Task: estimate the r2SCAN+D3(BJ) result for Pt2S2Se4Sn (Cm, no. 8).
Answer: ⟨d⟩ from the Sn site to its 6 NNs 2.628 Å